DFT results

compound, symmetry, method, c_V(298 K) [J/(g K)]
cubic K2SiF6, Fm-3m, DFT (r2SCAN), 0.807
NH4Ni(HCO2)Cl2, C2/c, r2SCAN+U+rVV10, 0.848
RhKF6, R-3, DFT (r2SCAN), 0.650
ZrSeS, P3m1, r2SCAN+rVV10, 0.343
Fe3F8·2H2O, P-1, r2SCAN+U, 0.854
MgAs2O6, P-31m, DFT (r2SCAN), 0.556
ordered Na0.5Li0.5PbBr3, R3, r2SCAN+rVV10, 0.263
ScTi2O5, Cc, r2SCAN+U, 0.680
NH4CsF2, Pnma, DFT (r2SCAN), 0.572
Pt3Ca2O8, R-3m, DFT (r2SCAN), 0.302
VYF5, C2/c, r2SCAN+U, 0.635
ZrCuSiAs-type FeCaAsF, -, DFT (r2SCAN), 0.481
Ba3OS2, P-3m1, r2SCAN+rVV10, 0.291
InCoSr2O5, Cmc21, r2SCAN+U, 0.437
V2Zn3O8, Cmce, DFT (r2SCAN), 0.575
ScPoBr, Pmmn, r2SCAN+rVV10, 0.216